Calculated properties

## LaTiAs2 (R-3m)
r2SCAN results
L*: 72
CIELAB red-green coordinate a*: 0.00
CIELAB b*: -1
chroma C*: 1

## Ag1 Ca2 Rh4 Sb3 (#115)
r2SCAN results
L*: 77
CIELAB red-green coordinate a*: 1
CIELAB b*: 5
chroma C*: 5